Computed values

crystal  space group  functional  lightness (L*)  CIELAB red-green coordinate a*  b*  C*
ScHfZr2O  P4/mmm  r2SCAN  81  0.00  -1  1